formula; symmetry; functional; direct absorption onset at α = 1 μm⁻¹ [eV]; calculated onset energy in excess of the band gap Eg [eV]; direct absorption onset at α = 10 μm⁻¹ [eV]; 589 nm absorption coefficient due to k-conserving transitions [per μm]; limiting efficiency of a 0.5-micrometre-thick solar cell based on the direct absorption spectrum [%]
Ag₂HfF₈; P3̄m1, trigonal; r2SCAN shifted to the HSE06 gap; 2.78; 0.03; 2.79; 0.00; 7.3
Ba₂OSe; Cmc2₁, orthorhombic; r2SCAN+rVV10 shifted to the HSE06 gap; 3.13; 0.16; 3.81; 0.00; 3.0
C16H13ClO2; P21; r2SCAN+rVV10 shifted to the HSE06 gap; 3.16; 0.28; 3.17; 0.00; 2.7
Ag₂Ni₃Cl₈; C2/m, monoclinic; r2SCAN+U shifted to the HSE06 gap; 3.83; 0.27; 4.11; 0.00; 0.3
C26H36N4O6; P-1; r2SCAN+rVV10 shifted to the HSE06 gap; 4.86; 0.06; 5.03; 0.00; 0.0
CsNaLaF5; C2/c; r2SCAN shifted to the HSE06 gap; 8.37; 0.34; 9.10; 0.00; 0.0
Mn₃(BO₃)₂; Pnnm, orthorhombic; r2SCAN+U shifted to the HSE06 gap; 5.13; 0.93; 5.95; 0.00; 0.0
LaMoO₄Cl; P2₁/c, monoclinic; r2SCAN shifted to the HSE06 gap; 4.54; 0.40; 4.95; 0.00; 0.0
K₂NaInI₄; P2/m, monoclinic; r2SCAN+rVV10 shifted to the HSE06 gap; 3.55; 0.15; 3.94; 0.00; 1.0
orthorhombic LiTiO(PO₄); -; r2SCAN shifted to the HSE06 gap; 5.18; 0.10; 5.51; 0.00; 0.0
CsKNa₂Li₁₂Si₄O₁₆; I4/m, tetragonal; r2SCAN shifted to the HSE06 gap; 7.40; 0.67; 7.90; 0.00; 0.0
AgPF₆; R3̄m, rhombohedral; r2SCAN+rVV10 shifted to the HSE06 gap; 6.78; 0.98; 9.21; 0.00; 0.0
ZnTeO₃; Pbca, orthorhombic; r2SCAN shifted to the HSE06 gap; 4.93; 0.02; 5.07; 0.00; 0.0
C₁₁H₁₂N₂O₉; P1̄, triclinic; r2SCAN+rVV10 shifted to the HSE06 gap; 3.53; 0.17; 4.12; 0.00; 1.3
Y₃AsO₇; Cmcm, orthorhombic; r2SCAN shifted to the HSE06 gap; 5.13; 0.53; 5.72; 0.00; 0.0